Calculated properties

[r²SCAN] Zr₂Ta₂NbFe [C2/m]: unit-cell volume = 223.1 Å³, number of atoms in the cell = 12, volume per atom = 18.59 Å³
[r²SCAN] Y₂Ge₃ [Immm]: cell volume = 218.5 Å³, number of formula units Z = 2